Simulation summary

Task: estimate the EAM (force field) result for Co7Cu3 (P3m1).
Answer: conventional cell volume (10 atoms) 113.3 Å³

Q: What does r²SCAN give for ordered Rb0.5K0.5CaAs (P4mm)?
A: The volume of the unit cell (6 atoms) is 205.9 Å³.